In<sub>3</sub>Al<sub>4</sub>P<sub>4</sub>Sb<sub>3</sub> (#160) | LDA | volume of the conventional unit cell (hexagonal axes, Z = 3): 1064 Å³
tetragonal diplatinum silicide | r²SCAN+D4 | volume of the conventional unit cell: 91.92 Å³ | number of atoms in the cell: 6